hexagonal GeO2, Si_Ge–Si_Ge pair | hybrid DFT (HSE06) | association energy (positive if bound) for Si_Ge^× + Si_Ge^× -> (Si_Ge–Si_Ge)^× 0.00 eV